Calculated properties

| Formula | Symmetry | Case | Functional | Widening of HSE06's gap by G0W0 [eV] |
|---|---|---|---|---|
| LaBi2O4Br | P21/c | start: HSE06 | derived from G0W0 from HSE06 | 0.69 |